Ti30Mg28Zr23N19 glass by r2SCAN (remark: a learned potential made the glass; some cells are partly ordered) => harmonic heat capacity (500 K) 0.527 J/(g K), harmonic heat capacity (600 K) 0.536 J/(g K)
Zn8Au6Ge (space group R-3, no. 148) by r2SCAN => plasma frequency 5.01 eV, rms Fermi velocity 8.19 ×10⁵ m/s, resistivity times mean free path 17.4 ×10⁻¹⁶ Ω m², lowest plasma frequency 4.18 eV, highest plasma frequency 5.37 eV, resistivity times mean free path along best axis 15.8 ×10⁻¹⁶ Ω m²
Ir2LaBa3O9 (space group P6_3/mmc, no. 194) by HSE06 => calculated gap of one spin 1.49 eV
HfAg2Tl2Se4 (space group C2/m, no. 12) by r²SCAN+rVV10 => hole mass (along b) 0.43 m_e, hole mass (at 3° from the normal to the bc plane) 0.71 m_e, hole mass (at 3° from c) 1.7 m_e